Q: What does PET-OMAD-S (machine-learned potential) give for YAl2 in Fd-3m?
A: The unit cell volume is 474.5 Å³ and the number of atoms in the cell is 24.

Task: estimate the r²SCAN-L result for SrSnSe2 in Cm.
Answer: unit-cell volume 239.6 Å³ and number of atoms in the cell 8